{"compound": "Hg0.5625Zn0.4375S0.4375Se0.5625/Mg0.0625Cd0.9375S heterojunction on a (001) Mg0.0625Cd0.9375S substrate", "method": "HSE06+SOC", "conduction-band edge of Mg0.0625Cd0.9375S above that of Hg0.5625Zn0.4375S0.4375Se0.5625 [eV]": 0.562, "valence-band edge of Hg0.5625Zn0.4375S0.4375Se0.5625 above that of Mg0.0625Cd0.9375S [eV]": 0.706, "computed energy gap of Hg0.5625Zn0.4375S0.4375Se0.5625 [eV]": 0.963, "computed energy gap of Mg0.0625Cd0.9375S [eV]": 2.231}
{"compound": "Ga0.125In0.875As/Al0.75In0.25As heterojunction on a (001) In0.625Al0.375As substrate", "method": "HSE06+SOC", "conduction-band edge of Al0.75In0.25As above that of Ga0.125In0.875As [eV]": 0.969, "valence-band edge of Ga0.125In0.875As above that of Al0.75In0.25As [eV]": 0.352, "computed energy gap of Ga0.125In0.875As [eV]": 0.362, "computed energy gap of Al0.75In0.25As [eV]": 1.68}
{"compound": "SrZrO3/PbSnO3 heterojunction on a (001) PbSnO3 substrate", "method": "a dielectric-dependent hybrid+SOC", "remark": "this method failed a lab check: barrier for electrons", "conduction-band edge of PbSnO3 above that of SrZrO3 [eV]": -1.866}
{"compound": "Al0.3125Ga0.6875As0.6875Sb0.3125/AlAs on GaAs(001)", "method": "HSE06+SOC", "conduction-band edge of AlAs above that of Al0.3125Ga0.6875As0.6875Sb0.3125 [eV]": -0.258, "valence-band edge of Al0.3125Ga0.6875As0.6875Sb0.3125 above that of AlAs [eV]": 0.930, "computed energy gap of Al0.3125Ga0.6875As0.6875Sb0.3125 [eV]": 1.30, "computed energy gap of AlAs [eV]": 1.97}
{"compound": "PbTiO3/YScO3 on K0.5Ag0.5TaO3(001)", "method": "a dielectric-dependent hybrid+SOC", "remark": "this method failed a lab check: barrier for electrons", "conduction-band edge of YScO3 above that of PbTiO3 [eV]": 3.118}
{"compound": "Al0.4375Ga0.5625As0.625P0.375/Ga0.875In0.125As heterojunction on a (110) GaAs substrate", "method": "HSE06+SOC", "conduction-band edge of Ga0.875In0.125As above that of Al0.4375Ga0.5625As0.625P0.375 [eV]": -0.413, "valence-band edge of Al0.4375Ga0.5625As0.625P0.375 above that of Ga0.875In0.125As [eV]": -0.447, "computed energy gap of Al0.4375Ga0.5625As0.625P0.375 [eV]": 1.967, "computed energy gap of Ga0.875In0.125As [eV]": 1.108}
{"compound": "Cd0.6875Hg0.3125Se/ZnTe heterojunction on a (001) CdSe0.875Te0.125 substrate", "method": "HSE06+SOC", "conduction-band edge of ZnTe above that of Cd0.6875Hg0.3125Se [eV]": 1.611, "valence-band edge of Cd0.6875Hg0.3125Se above that of ZnTe [eV]": -0.509, "computed energy gap of Cd0.6875Hg0.3125Se [eV]": 0.787, "computed energy gap of ZnTe [eV]": 1.889}
{"compound": "Al0.6875Ga0.3125N/GaN on In0.0625Al0.9375N(0001)", "method": "HSE06+SOC", "conduction-band edge of GaN above that of Al0.6875Ga0.3125N [eV]": -0.844, "computed energy gap of Al0.6875Ga0.3125N [eV]": 4.74, "computed energy gap of GaN [eV]": 3.30}
{"compound": "Ge0.53125Si0.46875/Ge0.59375Si0.40625 heterojunction on a (001) Si0.25Ge0.75 substrate", "method": "HSE06+SOC", "conduction-band edge of Ge0.59375Si0.40625 above that of Ge0.53125Si0.46875 [eV]": 0.0619, "valence-band edge of Ge0.53125Si0.46875 above that of Ge0.59375Si0.40625 [eV]": -0.0388, "computed energy gap of Ge0.53125Si0.46875 [eV]": 0.836, "computed energy gap of Ge0.59375Si0.40625 [eV]": 0.860}
{"compound": "Ga0.625Al0.375N/Ga0.875In0.125N heterojunction on a (0001) GaN substrate", "method": "HSE06+SOC", "conduction-band edge of Ga0.875In0.125N above that of Ga0.625Al0.375N [eV]": -0.771, "computed energy gap of Ga0.625Al0.375N [eV]": 3.881, "computed energy gap of Ga0.875In0.125N [eV]": 2.746}
{"compound": "Si0.78125Ge0.21875/Si0.875Sn0.125 on Si0.75Ge0.25(001)", "method": "HSE06+SOC", "conduction-band edge of Si0.875Sn0.125 above that of Si0.78125Ge0.21875 [eV]": -0.057, "valence-band edge of Si0.78125Ge0.21875 above that of Si0.875Sn0.125 [eV]": -0.245, "computed energy gap of Si0.78125Ge0.21875 [eV]": 1.023, "computed energy gap of Si0.875Sn0.125 [eV]": 0.721}
{"compound": "β-Ga1.75Al0.25O3/β-Al0.5In0.25Ga1.25O3 heterojunction on a (−201) β-Ga2O3 substrate", "method": "a dielectric-dependent hybrid+SOC", "conduction-band edge of β-Al0.5In0.25Ga1.25O3 above that of β-Ga1.75Al0.25O3 [eV]": 0.096, "computed energy gap of β-Ga1.75Al0.25O3 [eV]": 5.247, "computed energy gap of β-Al0.5In0.25Ga1.25O3 [eV]": 5.183}
{"compound": "KNbO3/YSc0.5Lu0.5O3 on LaScO3(001)", "method": "a dielectric-dependent hybrid+SOC", "remark": "this method failed a lab check: barrier for electrons", "conduction-band edge of YSc0.5Lu0.5O3 above that of KNbO3 [eV]": 3.74}
{"compound": "β-Ga2O3/β-In0.25Ga1.75O3 on β-Ga2O3(−201)", "method": "a dielectric-dependent hybrid+SOC", "conduction-band edge of β-In0.25Ga1.75O3 above that of β-Ga2O3 [eV]": -0.035, "computed energy gap of β-Ga2O3 [eV]": 5.050, "computed energy gap of β-In0.25Ga1.75O3 [eV]": 4.871}
{"compound": "GaSb/InP0.25As0.75 heterojunction on a (001) AlAs0.125Sb0.875 substrate", "method": "HSE06+SOC", "conduction-band edge of InP0.25As0.75 above that of GaSb [eV]": -0.764, "valence-band edge of GaSb above that of InP0.25As0.75 [eV]": 0.611, "computed energy gap of GaSb [eV]": 0.598, "computed energy gap of InP0.25As0.75 [eV]": 0.445}
{"compound": "ZnTe0.6875S0.3125/InP heterojunction on a (110) InP substrate", "method": "HSE06+SOC", "remark": "this method failed a lab check: barrier for electrons", "conduction-band edge of InP above that of ZnTe0.6875S0.3125 [eV]": -0.536}
{"compound": "Ga0.875In0.125As/AlAs heterojunction on a (001) AlAs substrate", "method": "HSE06+SOC", "conduction-band edge of AlAs above that of Ga0.875In0.125As [eV]": 0.283, "valence-band edge of Ga0.875In0.125As above that of AlAs [eV]": 0.630, "computed energy gap of Ga0.875In0.125As [eV]": 1.079, "computed energy gap of AlAs [eV]": 1.992}
{"compound": "LaLu0.5In0.5O3/Pb0.5Ba0.5ZrO3 heterojunction on a (001) LaSc0.75Lu0.25O3 substrate", "method": "a dielectric-dependent hybrid+SOC", "remark": "this method failed a lab check: barrier for electrons", "conduction-band edge of Pb0.5Ba0.5ZrO3 above that of LaLu0.5In0.5O3 [eV]": -1.51}
{"compound": "GaAs/Al0.25Ga0.75As0.25P0.75 heterojunction on a (001) GaAs substrate", "method": "HSE06+SOC", "conduction-band edge of Al0.25Ga0.75As0.25P0.75 above that of GaAs [eV]": 0.0795, "valence-band edge of GaAs above that of Al0.25Ga0.75As0.25P0.75 [eV]": 0.352, "computed energy gap of GaAs [eV]": 1.30, "computed energy gap of Al0.25Ga0.75As0.25P0.75 [eV]": 1.74}
{"compound": "In0.375Ga0.625As/In0.75Ga0.25As0.875P0.125 on InP(001)", "method": "HSE06+SOC", "conduction-band edge of In0.75Ga0.25As0.875P0.125 above that of In0.375Ga0.625As [eV]": -0.073, "valence-band edge of In0.375Ga0.625As above that of In0.75Ga0.25As0.875P0.125 [eV]": 0.037, "computed energy gap of In0.375Ga0.625As [eV]": 0.602, "computed energy gap of In0.75Ga0.25As0.875P0.125 [eV]": 0.565}
{"compound": "Y0.5La0.5ScO3/NaNb0.25Ta0.75O3 heterojunction on a (001) SrTiO3 substrate", "method": "a dielectric-dependent hybrid+SOC", "remark": "this method failed a lab check: barrier for electrons", "conduction-band edge of NaNb0.25Ta0.75O3 above that of Y0.5La0.5ScO3 [eV]": -2.74}
{"compound": "In0.5625Al0.4375As0.25P0.75/GaAs on GaAs(001)", "method": "HSE06+SOC", "conduction-band edge of GaAs above that of In0.5625Al0.4375As0.25P0.75 [eV]": -0.240, "valence-band edge of In0.5625Al0.4375As0.25P0.75 above that of GaAs [eV]": -0.505, "computed energy gap of In0.5625Al0.4375As0.25P0.75 [eV]": 2.049, "computed energy gap of GaAs [eV]": 1.304}
{"compound": "GaP0.125As0.875/GaSb0.375P0.625 heterojunction on a (001) GaAs substrate", "method": "HSE06+SOC", "conduction-band edge of GaSb0.375P0.625 above that of GaP0.125As0.875 [eV]": 0.283, "valence-band edge of GaP0.125As0.875 above that of GaSb0.375P0.625 [eV]": -0.301, "computed energy gap of GaP0.125As0.875 [eV]": 1.401, "computed energy gap of GaSb0.375P0.625 [eV]": 1.383}
{"compound": "InAs0.1875P0.8125/InAs on InP(001)", "method": "HSE06+SOC", "conduction-band edge of InAs above that of InAs0.1875P0.8125 [eV]": -0.386, "valence-band edge of InAs0.1875P0.8125 above that of InAs [eV]": -0.462, "computed energy gap of InAs0.1875P0.8125 [eV]": 1.166, "computed energy gap of InAs [eV]": 0.319}